Calculations on NaMgAs (space group P4/nmm, tetragonal) (temperature: 900, bands: hse06, carriers: holes, doping: 19) with strained cells' stresses (r2SCAN+rVV10) yield a longitudinal modulus, as AMSET was given it of 69 GPa.

Calculations on Sb2Te3 (antimony(III) telluride) (space group Pnma, orthorhombic) with strained cells' stresses (r2SCAN+rVV10) yield a longitudinal modulus, as AMSET was given it of 36 GPa.

Calculations on AgTe7 (space group C2, monoclinic) (temperature: 600, bands: hse06, carriers: electrons, doping: 19) with strained cells' stresses (r2SCAN+rVV10) yield a longitudinal modulus, as AMSET was given it of 45 GPa.